First-principles data

With r²SCAN, we obtain for Zn3Au4AgLa2 (space group P-4m2) a volume of 21.1 Å³/atom.